When Br$_5$HgMn (P-1, #2) is calculated with r2SCAN+U+rVV10, the hole mass within layers is 2.0 m_e, the hole density of states mass is 1.6 m_e, the effective density of valence states at 300 K is 5.2e+19 per cm³, the distance to the next valence band of its spin is 0.04 eV and the distance to the valence top of the other spin is 0.12 eV.